Simulation summary

CrTbTeO6 (P-31c, No. 163) by r²SCAN+U -> 5p-projected electron count per Te site in the occupied bands 1.2, VBM-referenced center of mass of the occupied Te 5p partial DOS -6.14 eV, 2p-projected electron count per O site in the occupied bands 5.0, VBM-referenced center of mass of the occupied O 2p partial DOS -3.23 eV
Au5Ag3 (Cmmm, No. 65) by r²SCAN -> volume per atom 17 Å3/atom
Ag3PS4 (Pmn21, No. 31), N incorporated on the S sublattice (NS), site 2a at 0 0.08 0.6, in the growth that favours it most by r²SCAN with HSE06 band edges -> formation energy at the VBM for charge state +2 3.55 eV, formation energy at the VBM for charge state +1 2.92 eV, formation energy at the VBM for charge state 0 2.96 eV, formation energy at the VBM for charge state -1 3.00 eV
Pt (111) [Fm-3m]/SbI3 (0001) [R-3] stack by r²SCAN+rVV10 -> minimum interfacial distance 2.66 Å, dipole potential step across the interface 1.15 eV